DFT results

Crystal; Symmetry; Case; Theory; Remark; Result
In8SbAs7; F-43m; -; r²SCAN+rVV10; -; "C_V at 50 K 154 J/(mol K); C_V at 100 K 277 J/(mol K); C_V at 200 K 360 J/(mol K); C_V at 298 K 381 J/(mol K); C_V at 600 K 394 J/(mol K); C_V at 1000 K 397 J/(mol K)"
Pt4CoPd; Pmmm; -; PBEsol+DMFT; -; Sommerfeld coefficient γ 67.86 mJ/(mol K²)
In3ScS6; P-31c; -; a learned potential, quasi-harmonic to first order, at constant pressure, without any electrons' part, on a structure that the potential relaxed and DFT didn't; -; molar heat capacity C_p at 300 K using a machine-learning force field 226 J/(mol K)
IrRhVMg; P4mm; -; r2SCAN; -; "energy above the convex hull 35 meV/atom; E_coh 5.26 eV/atom; total density of states (TDOS) at E_F 0.60 per eV per atom; γ_band 5.60 mJ/(mol K²); calculated density 10.74 g/cm³; SOC-corrected formation energy -0.519 eV/atom"
Mn23Dy6; Fm-3m; -; r2SCAN; -; "energy above the convex hull 0.0 meV/atom; total density of states (TDOS) at E_F 0.43 per eV per atom; γ_band 29.6 mJ/(mol K²); calculated density 7.23 g/cm³; net magnetisation without the 4f contribution 34.89 μB per formula unit"
Cu6Sn5 with silver occupying 6 out of 12 copper sites and aluminum occupying 2 out of 10 tin sites; -; -; r2SCAN; it fails the test of stability; "relative volume change upon formation from the pure elements -0.880 %; enthalpy of formation -0.0108 eV/atom; signed distance to the convex hull of competing phases (negative if stable) 0.069 eV/atom"
Ir3MgY2Si4; P-4m2; -; r2SCAN; -; "energy above the convex hull 72 meV/atom; E_coh 5.94 eV/atom; total density of states (TDOS) at E_F 0.41 per eV per atom; γ_band 9.7 mJ/(mol K²); calculated density 8.60 g/cm³; SOC-corrected formation energy -0.940 eV/atom"
Sc4LaSi4; P212121; -; r2SCAN; -; "energy above the convex hull 28 meV/atom; E_coh 5.12 eV/atom; total density of states (TDOS) at E_F 0.72 per eV per atom; γ_band 15.21 mJ/(mol K²); calculated density 3.84 g/cm³"
Cu2KCs2Br6; C2/m; -; r²SCAN+U+rVV10; -; "energy above the convex hull 64 meV/atom; total density of states (TDOS) at E_F 0.32 per eV per atom; γ_band 8.4 mJ/(mol K²); calculated density 3.86 g/cm³"
RhSiS; P21/c; -; PBEsol+DMFT; -; Sommerfeld coefficient γ 1.077 mJ/(mol K²)
Cu2LuLaO5; Cm; +2.4% uniaxial strain along [010]; PBEsol+DMFT; -; Sommerfeld coefficient γ 11.259 mJ/(mol K²)
NbHf3CN3; Amm2; -; PBEsol+DMFT; -; Sommerfeld coefficient γ 6.032 mJ/(mol K²)